DFT results

rock-salt tantalum monocarbide was studied in GGA-PBEsol, where its conventional cell volume (Z = 4) equals 87.52 Å³.
LaZnGe₂Si in I4mm was studied in r²SCAN, where its conventional cell volume (Z = 2) equals 202.1 Å³.
Within PET-OMAD-S (machine-learned potential), In₂AlN₃ in P3̄m1 is found to have a conventional cell volume of 66.75 Å³ and a number of atoms in the cell of 6.
Within GGA-PBEsol, Pb₄Zr₂Sb₂O₁₃ in Imm2 is found to have a conventional cell volume (Z = 2) of 607.8 Å³.